Computed values

Calculations on Rb6Cu2F9 (rubidium copper fluoride) (Cm) with GGA-PBE yield a volume of the conventional unit cell (Z = 2) of 750.7 Å³ and a volume per atom of 22.08 Å³.

With PET-OMAD-S+D3(BJ) (machine-learned potential), we obtain for GeSi5C6 (P3m1) a volume of the conventional unit cell (12 atoms) of 125.0 Å³.

With r2SCAN meta-GGA, we obtain for RbTcO3 (rubidium technetium oxide) (Pm-3m) a volume of the conventional unit cell (5 atoms) of 60.90 Å³.

With r2SCAN meta-GGA, we obtain for VO2F (P212121) a volume of the conventional unit cell of 215.2 Å³ and a number of formula units Z of 4.

With r2SCAN meta-GGA, we obtain for SrPd2Bi2 (P21/m) a volume of the conventional unit cell (Z = 2) of 255.7 Å³.

With r2SCAN+U, we obtain for Ca2Mn2O5 (Pbam) a volume of the conventional unit cell of 206.1 Å³, a number of formula units Z of 2 and a volume per atom of 11.45 Å³.

With GGA-PBEsol, we obtain for CaTi2SnO6 (calcium titanium tin oxide) (Fm-3m) a volume of the conventional unit cell (40 atoms) of 465.4 Å³ and a volume per atom of 11.63 Å³.

With r2SCANh, we obtain for NaBiTe2 (sodium bismuth telluride) (R-3m) a volume of the conventional unit cell (hexagonal axes) of 393.4 Å³ and a number of atoms in the cell of 12.

Calculations on the Ba-Sr-Ca compound Ba2SrCa (F-43m) with HSE06 hybrid DFT yield a volume of the conventional unit cell of 917.8 Å³ and a number of formula units Z of 4.

Calculations on Ba3PbTa2O9 (P-3m1) with MACE-MPA-0 (machine-learned potential) yield a volume of the conventional unit cell (Z = 1) of 247.1 Å³ and a volume per atom of 16.47 Å³.

With PET-OMAD-S (machine-learned potential), we obtain for GeSiN2O (Cc) a volume of the conventional unit cell (Z = 4) of 257.8 Å³.

With RPBE, we obtain for epsilon-FeSi (P213) a volume of the conventional unit cell of 89.41 Å³, a number of atoms in the cell of 8 and a volume per atom of 11.18 Å³.